With r2SCAN, we obtain for wolframite-type InNbO₄ a unit-cell volume of 145.1 Å³, a number of atoms in the cell of 12 and a volume per atom of 12.09 Å³.
Calculations on C11H12O2 (P-1) with r²SCAN+rVV10 yield a unit-cell volume of 417.0 Å³ and a number of formula units Z of 2.
With r2SCAN, we obtain for KH (R3m) a unit-cell volume (hexagonal axes) of 270.0 Å³, a number of formula units Z of 6 and a volume per atom of 22.50 Å³.
With PBEsol, we obtain for MoRe₂O₉ (P4/mmm) a unit-cell volume (Z = 1) of 161.2 Å³ and a volume per atom of 13.44 Å³.
Calculations on Be₂PdCl₆ (C2/m) with optB86b-vdW yield a unit-cell volume of 414.2 Å³ and a number of formula units Z of 2.
Calculations on La₃Ru₄Ir₄B₆ (Fmmm) with r2SCAN yield a unit-cell volume (68 atoms) of 961.5 Å³ and a volume per atom of 14.14 Å³.
With r2SCAN, we obtain for NbNiAs (Pnma) a unit-cell volume (Z = 4) of 169.6 Å³.
With HSE06+D3(BJ), we obtain for HfTe₃ (P2₁/m) a unit-cell volume (Z = 2) of 215.3 Å³.
With HISS+SOC, we obtain for ZrMg₂Ga (I4/mmm) a unit-cell volume (8 atoms) of 164.4 Å³.
Calculations on BaYCo₄P₄ (P4/mmm) with PET-OMat-S (machine-learned potential) yield a unit-cell volume (Z = 1) of 159.5 Å³.
With PET-MAD-S 1.6 (machine-learned potential), we obtain for CaZn2As2 (P-3m1) a unit-cell volume of 104.2 Å³ and a number of atoms in the cell of 5.
With MEAM (force field), we obtain for Co₄Cu (I4/m) a unit-cell volume of 113.5 Å³, a number of formula units Z of 2 and a volume per atom of 11.35 Å³.
With Stillinger-Weber (force field), we obtain for Cd3Hg4SSe6 (Cm) a unit-cell volume (28 atoms) of 770.1 Å³.
With r2SCAN, we obtain for SnBrF (Pna2₁) a unit-cell volume (Z = 4) of 309.6 Å³ and a volume per atom of 25.80 Å³.
With SevenNet-0 (machine-learned potential), we obtain for Hf₄Si₂CP (P3̄m1) a unit-cell volume (8 atoms) of 136.3 Å³ and a volume per atom of 17.04 Å³.
Calculations on ZrCl₂ (P2/m) with r²SCAN+D4 yield a unit-cell volume (Z = 5) of 378.6 Å³.